Simulation summary

La2Ir3GaGe4 (P-4m2, #115) | DFT (r2SCAN) | absorptive part of the interband relative permittivity at 0.5 eV 62 | absorptive part of the interband relative permittivity at 0.75 eV 40 | absorptive part of the interband relative permittivity at 1 eV 26 | absorptive part of the interband relative permittivity at 1.25 eV 32 | absorptive part of the interband relative permittivity at 1.5 eV 23 | absorptive part of the interband relative permittivity at 2 eV 13
CaNi2Cu (R-3m, #166) | DFT (r2SCAN) | absorptive part of the interband relative permittivity at 0.5 eV 44 | absorptive part of the interband relative permittivity at 0.75 eV 52 | absorptive part of the interband relative permittivity at 1 eV 50 | absorptive part of the interband relative permittivity at 1.25 eV 35 | absorptive part of the interband relative permittivity at 1.5 eV 26 | absorptive part of the interband relative permittivity at 2 eV 18